DFT results

| formula | space group | functional | strain at the best match to 4H-SiC(0001) that keeps its symmetry [%] | smallest cell that fits 4H-SiC(0001) within 2% [Å²] | strain at the best simple match to 4H-SiC(0001) that keeps its symmetry [%] | strain at the best simple match to 4H-SiC(0001) [%] |
|---|---|---|---|---|---|---|
| Ba3Ta2O8 | R-3m | r2SCAN | 1.3 | 33 | 1.3 | 1.3 |